Calculated properties

With r²SCAN, we obtain for the La 3d core level of orthorhombic lanthanum tantalate [Pbca, orthorhombic] (reference: fcc lanthanum, in space group 225) an initial-state core-level shift of -2.97 eV.
Calculations on the O 1s core level of rhombohedral BaNi4O8 [R-3m, rhombohedral] (reference: IrO2, in space group 136) with r²SCAN yield an initial-state core-level shift of -1.08 eV.
Calculations on the La 3d core level of tetragonal lanthanum vanadate (reference: fcc lanthanum, in space group 225) with r²SCAN yield an initial-state core-level shift of -3.69 eV.
With r²SCAN, we obtain for the F 1s core level of tetragonal CaF6NaV [P4_2nm, tetragonal] (reference: LiF, in space group 225) an initial-state core-level shift of 4.14 eV.